1. Ba4Ta2O9 [P63/m], self-trapped electron: r²SCAN E_trap 0.61 eV, energy level below the conduction band minimum 1.82 eV, lattice distortion energy 1.21 eV
2. monoclinic AgInSTe [Cc], small hole polaron: r2SCAN+rVV10 (remark: no self-trapped carrier was found) E_trap 0.00 eV
3. tetragonal O₆Sc₂W [P4₂/mnm], self-localized electron: r²SCAN E_trap 0.53 eV, energy level below the conduction band minimum 1.42 eV, lattice distortion energy 0.89 eV, hopping activation energy Ea 0.27 eV
4. cubic GeHf₃O₈ [P4̄3m], small hole polaron: r²SCAN E_trap 0.71 eV, level position above the VBM 1.85 eV, lattice distortion energy 1.14 eV
5. cubic Ca₆HfO₈ [Fm3̄m], self-localized electron: r²SCAN (remark: no self-trapped carrier was found) E_trap 0.00 eV
6. monoclinic Be₂Se₃Zn [Cc], self-localized electron: r²SCAN (remark: no self-trapped carrier was found) E_trap 0.00 eV
7. orthorhombic ordered CdTe₀.₇₅Se₀.₂₅ [Pmm2], small hole polaron: r2SCAN+rVV10 (remark: no self-trapped carrier was found) E_trap 0.00 eV
8. tetragonal scandium tellurate [P4₂/mnm], small hole polaron: r²SCAN E_trap 0.31 eV, level position above the VBM 1.32 eV, lattice distortion energy 1.01 eV, hopping activation energy Ea 0.21 eV